Computed values

r2SCAN+U predicts that Mn₂VO₃(PO₄) (Cm, no. 8) (at 300 K) has a frequency at which the normalised accumulated lattice thermal conductivity reaches 50% of 70 1/cm and a frequency at which the normalised accumulated lattice thermal conductivity reaches 90% of 203 1/cm. r2SCAN+rVV10 gives Sr6Te3Se2S (C2/m) (at 600 K) a frequency at which the normalised accumulated lattice thermal conductivity reaches 50% of 47 1/cm and a frequency at which the normalised accumulated lattice thermal conductivity reaches 90% of 103 1/cm.